Simulation summary

## IrAg in Pm-3m
r2SCAN results
unit cell volume (2 atoms): 31.09 Å³